Computed values

- MgNi2Zr (space group No. 225): EAM (force field) conventional cell volume 256.1 Å³, number of formula units Z 4
- AsNaP2S3Se3 (space group No. 146): r2SCAN conventional cell volume (hexagonal axes, Z = 3) 750.0 Å³